Computed values

Compound; Symmetry; Theory; Electrons' conductivity mass on HSE06's bands [mₑ]
BeCdSe2; #33; a thermal average over PBEsol's bands (fitted to HSE06's); 0.202
zinc-blende gallium mononitride; #216; a thermal average over PBEsol's bands (fitted to HSE06's); 0.212